Computed values

* orthorhombic Ir₂PtInSn₂ (Amm2), spin-orbit: if heavy: the bands' velocities (r2SCAN, with PBEsol's spin-orbit correction) ħω_p (r2SCAN, incl. any SOC correction) 5.34 eV